Calculated properties

According to MACE-MPA-0 (machine-learned potential), FeB-type TiB has a unit cell volume (8 atoms) of 83.81 Å³.
At the LAK level, InAl3As3Bi (space group P3m1) shows a volume of the unit cell of 220.3 Å³ and a number of atoms in the cell of 8.
At the vdW-DF-cx level, Li2MoO4 (space group R-3) shows a volume of the conventional unit cell (hexagonal axes, 126 atoms) of 1738 Å³.
According to DFT-PBEsol, Rb2PbCd2Se4 (space group #12) has a cell volume of 546.8 Å³ and a number of atoms in the cell of 18.
According to PET-OMat-S (machine-learned potential), Hf2Ir2Co2InSn (space group #115) has a conventional cell volume of 134.8 Å³, a number of formula units Z of 1 and a volume per atom of 16.85 Å³.
According to SCAN+rVV10, InAl3As2Sb2 (space group #8) has a volume of the unit cell of 433.0 Å³, a number of formula units Z of 2 and a volume per atom of 27.06 Å³.
At the DFT-PBEsol level, Hf2Rh (space group #140) shows a cell volume of 226.8 Å³, a number of atoms in the cell of 12 and a volume per atom of 18.90 Å³.
At the DFT (r2SCAN) level, MgInZrN3 (space group #156) shows a cell volume V of 992.2 Å³ and a number of atoms in the cell of 78.